Computed values

We ran SevenNet-0 (machine-learned potential) on Sr3Nb2O8 (space group R-3m) and found that its unit cell volume (hexagonal axes) is 639.5 Å³ and its number of atoms in the cell is 39.